Simulation summary

When Ba2Ta2TeO10 (space group Pbca, #61) is calculated with r2SCAN, the elastic constant C44 is 35.4 GPa, the elastic constant C55 is 72.3 GPa and the elastic constant C66 is 41.8 GPa.